Computed values

- In3O4 in Fd-3m: r²SCAN, for the best-conducting or the mean polarisation energy of the first plasmon for the polarisation of highest conductivity or averaged over polarisations 2.06 eV
- Dy4SnTe3 in I4/mmm: r²SCAN+rVV10, for the best-conducting or the mean polarisation (remark: above a zero of ε1 at 1.35 eV that is too damped to count) energy of the first plasmon for the polarisation of highest conductivity or averaged over polarisations 15.95 eV
- Pd3Ge4 in R-3m, wavelength: 633, thickness: 10: PBEsol, for the best-conducting or the mean polarisation energy of the first plasmon for the polarisation of highest conductivity or averaged over polarisations 16.20 eV
- TiMoRe2 in Fm-3m: r²SCAN, for the best-conducting or the mean polarisation (remark: above a zero of ε1 at 0.62 eV that is too damped to count) energy of the first plasmon for the polarisation of highest conductivity or averaged over polarisations 13.12 eV